crystal & space group & functional & result \\
\hline
ordered Mg$_{0.5}$Hg$_{0.5}$Te & Fdd2 & r2SCAN & unit-cell volume 1107 Å³; number of atoms in the cell 32 \\
BaTi4(PO4)6 & R-3 & r2SCAN & unit-cell volume (hexagonal axes, 105 atoms) 1387 Å³ \\